DFT results

Task: estimate the r2SCAN result for a neutral vacancy on the O sublattice (V(O)) (site 3 of 3) in Na2Sb4O11 in R-3c (34-atom simulation cell).
Answer: mean outward displacement of first-shell atoms from the defect site -0.125 Å and largest displacement magnitude among host-lattice atoms 0.538 Å